r2SCAN gives tetragonal CuFeAlS4 (space group P4122, tetragonal) a nearest neighbours (Cu–S) of 2.24 Å, a nearest neighbours (Fe–S) of 2.32 Å and a nearest neighbours (Al–S) of 2.39 Å. vdW-DF-cx gives ZrCr6Ge6 (space group P6/mmm) (-2.25% uniaxial strain along [0001]) a density of states within about 0.4 eV of the Fermi level of 0.874 states/eV per atom. r2SCAN predicts that tetragonal La2FeAuC (space group P4/mmm, tetragonal) has a sizes of spin moments (with spin-orbit coupling, Fe) of 2.11 μB. r2SCAN gives Sr2TmNbO6 (space group Imm2) an electrons per atom (filled shells, Tm 5d) of 1.3, a band centre from the valence band top (filled shells, Tm 5d) of -2.61 eV, an electrons per atom (filled shells, Nb 4d) of 2.5, a band centre from the valence band top (filled shells, Nb 4d) of -3.58 eV, an electrons per atom (filled shells, O 2p) of 5.0 and a band centre from the valence band top (filled shells, O 2p) of -1.90 eV. r²SCAN+rVV10 predicts that monoclinic C12H11N3O4 (space group P21, monoclinic) has a mean electron effective mass of 3.80 m_e. r²SCAN+rVV10 gives monoclinic Mg2Cd2Te3Se (space group C2, monoclinic) an elastic constant (C44) of 19.8 GPa, an elastic constant (C55) of 12.3 GPa, an elastic constant (C66) of 20.0 GPa, an elastic constant (C15) of -5.8 GPa, an elastic constant (C25) of -0.1 GPa and an elastic constant (C35) of 5.6 GPa. r2SCAN predicts that monoclinic ZnAl2Se2S2 (space group C2, monoclinic) (absolute temperature 300 K) has a lattice thermal conductivity within one 100 nm grain (a) of 4.2 W/(m K), a lattice thermal conductivity within one 100 nm grain (b) of 4.9 W/(m K) and a lattice thermal conductivity within one 100 nm grain (c) of 4.5 W/(m K). r²SCAN with spin–orbit coupling predicts that hole transport in monoclinic BaAg2GeSeS3 (space group Cm, monoclinic) (remark: The undoped crystal's own electrons and holes change the coefficient by 10 μV/K or more up to 10¹⁸ per cm³ at 900 K, and the second set's often at heavier doping and lower temperature too. Those values hang on the gap, and on giving electrons and holes the same relaxation time. r2SCAN usually makes a gap too narrow. HSE06 gives these bands a gap of 1.44 eV) has a Seebeck coefficient at 900 K (doping 1e+18 per cm³) of 517 μV/K, a Seebeck coefficient at 900 K (doping 1e+19 per cm³) of 371 μV/K, a Seebeck coefficient at 900 K (doping 1e+20 per cm³) of 190 μV/K and a Seebeck coefficient at 900 K (doping 1e+21 per cm³) of 89 μV/K. r2SCAN predicts that orthorhombic La2AgZn5 (space group Cmcm, orthorhombic) has a states at the Fermi level per eV per atom of its element (La 5d) of 1.40, a states at the Fermi level per eV per atom of its element (La 4f) of 0.15, a states at the Fermi level per eV per atom of its element (Ag 4d) of 0.060 and a states at the Fermi level per eV per atom of its element (Zn 3d) of 0.010. r²SCAN+rVV10 predicts that Rb2AgPS4 (space group P-1) has an electrons per atom (filled shells, Rb 4p) of 6.0, a band centre from the valence band top (filled shells, Rb 4p) of -10.45 eV, an electrons per atom (filled shells, Ag 4d) of 9.8, a band centre from the valence band top (filled shells, Ag 4d) of -2.93 eV, an electrons per atom (filled shells, P 3p) of 2.8 and an electrons per atom (filled shells, S 3p) of 4.8. r²SCAN+rVV10 predicts that KCuSe3 (space group C2/c) has a quadrupole coupling size (Cu) of 25.2 MHz and a highest NQR line (Cu) of 13.4 MHz. HSE06 gives monoclinic N2BrCl (space group C2/c, monoclinic) a calculated band gap of 3.29 eV.